{"formula": "Ca1 Ga2 Se4", "sg": "Fddd, No. 70", "case": "missing Ca atom (v_Ca), on the 8b lattice site at 0.12, 0.12, 0.62", "xc": "r²SCAN with HSE06 band edges", "photoluminescence linewidth at 300 K for recombination of a conduction-band electron with the defect in charge state -1 [eV]": 0.34}
{"formula": "O6 Ru1 Sr1 V1", "sg": "P3, No. 143", "xc": "r2SCAN", "net magnetic moment μ [μB/atom]": 0.0}
{"formula": "Cl1 I3 U1", "sg": "C2/m, No. 12", "xc": "HSE06", "theoretical lowest direct bandgap [eV]": 2.06}
{"formula": "Cm AlGa3N4(010) [wurtzite (11-20)] on Cmc21 Bi2SiO5(100)", "xc": "r²SCAN+rVV10 with HSE06 band edges", "VBO (AlGa3N4 relative to Bi2SiO5) [eV]": 0.70}
{"formula": "Cd1 F6 Tl2 Zn1", "sg": "P4/mmm, No. 123", "case": "-1.2% equibiaxial strain in (001)", "xc": "PBEsol", "relative permittivity ε_r (electronic contribution, averaged over directions)": 3.416, "long-wavelength index of refraction (isotropic average)": 1.848, "extraordinary minus ordinary refractive index": -0.004}
{"formula": "Ga1 S1", "sg": "R3m, No. 160", "xc": "r²SCAN+rVV10", "average QTAIM atomic volume of Ga [Å³]": 15.5, "average QTAIM atomic volume of S [Å³]": 27.5}
{"formula": "As1 Hf2 P1(11-20) slab", "sg": "P6_3/mmc, No. 194", "case": "film 7.4 angstroms in thickness", "xc": "r2SCAN", "density of states N(E) averaged over approximately E_F ± 0.2 eV [states/eV per atom]": 0.486}
{"formula": "Ca8 Mg2 Ni1 Pt1", "sg": "P422, No. 89", "xc": "r2SCAN", "net magnetic moment μ [μB/atom]": 0.0}
{"formula": "RbTbSe2 (10-14) grown on KHoS2 (10-11)", "xc": "r²SCAN+rVV10", "work of separation [J m-2]": 0.38, "shortest distance across the interface [Å]": 2.94, "interface dipole Δ [eV]": 0.41}
{"formula": "ZrGe2O6", "sg": "C2/c", "xc": "r2SCAN", "valence-band separation E_v1 − E_v2 [eV]": 0.01}
{"formula": "Al1 Ni1 Rh1 Zn1", "sg": "F-43m, No. 216", "xc": "r2SCAN", "interband imaginary permittivity ε″ at 3 eV": 9.4, "interband imaginary permittivity ε″ at 5 eV": 6.3}
{"formula": "rock salt MgSe", "sg": "Fm-3m, No. 225", "case": "under uniaxial strain of -3% in the [111] direction", "xc": "LDA", "wavenumber of the lowest-lying optical phonon at the Brillouin zone centre (negative if imaginary) [cm^-1]": 208.3}